Calculated properties

Crystal; Space group; Functional; Result
2H-WS2; P6_3/mmc; rVV10; "unit cell volume 111.8 Å³; number of atoms in the cell 6"
SnV4C2Se; P-6m2; r2SCAN meta-GGA; "unit cell volume 102.9 Å³; number of atoms in the cell 8"
GaScS3; Pmn2_1; r2SCAN meta-GGA; unit cell volume (Z = 2) 216.4 Å³
VCuAg6F12; R-3; PBE+U; "unit cell volume (hexagonal axes) 943.8 Å³; number of atoms in the cell 60"
Al2In4Y3; C2/m; PET-OMat-S (machine-learned potential); "unit cell volume (18 atoms) 431.3 Å³; volume per atom 23.96 Å³"
RuPbSr2O6; I4/m; DFT (PBE); "unit cell volume 289.8 Å³; number of atoms in the cell 20"
C6H10F6N2Si; P2/c; r2SCAN+rVV10; "unit cell volume (50 atoms) 450.5 Å³; volume per atom 9.010 Å³"
TlCs4Br5; I4; DFT-LDA; "unit cell volume 801.7 Å³; number of atoms in the cell 20; volume per atom 40.08 Å³"
TiCoYI7; C2/m; r2SCAN+U+rVV10; "unit cell volume 1421 Å³; number of atoms in the cell 40"
ScTlSe2; R-3m; r2SCAN+rVV10; unit cell volume (hexagonal axes, 12 atoms) 308.4 Å³
Nb4GeC3; P-43m; PET-OMat-S (machine-learned potential); "unit cell volume 132.7 Å³; number of formula units Z 1"
Y2HgS4; I-4m2; r2SCAN+rVV10; "unit cell volume 321.3 Å³; number of formula units Z 2"
TaRhCo2; P4/mmm; DFT (PBE); "unit cell volume 52.10 Å³; number of atoms in the cell 4; volume per atom 13.02 Å³"
Ni3I2O12; P-3; r2SCAN meta-GGA; "unit cell volume 197.4 Å³; number of atoms in the cell 17"
CsK2InF4; Cm; PET-MAD-S 1.6+D3(BJ) (machine-learned potential); unit cell volume (Z = 2) 352.4 Å³
B2 AlNi; Pm-3m; DFT (PBEsol); unit cell volume (2 atoms) 23.44 Å³
AuHf2; I4/mmm; revTPSS; "unit cell volume 118.9 Å³; number of formula units Z 2"
Mo6BC3; Amm2; PET-OMat-S (machine-learned potential); "unit cell volume 223.3 Å³; number of formula units Z 2"
InBiSe; P3m1; PBE+D3(BJ); "unit cell volume 330.9 Å³; number of atoms in the cell 12"
Sn2Si5GeC2; Cm; r2SCAN meta-GGA; "unit cell volume 357.9 Å³; number of atoms in the cell 20"
CrLaB4; Cmmm; r2SCAN meta-GGA; "unit cell volume (Z = 4) 263.1 Å³; volume per atom 10.96 Å³"
FeReB2; Amm2; r2SCAN meta-GGA; "unit cell volume 72.87 Å³; number of formula units Z 2; volume per atom 9.109 Å³"
Rh2PdSn; I4/mmm; DFT (PBEsol); "unit cell volume 121.2 Å³; number of formula units Z 2"
wolframite NbInO4; -; HSEsol; "unit cell volume 141.0 Å³; number of formula units Z 2"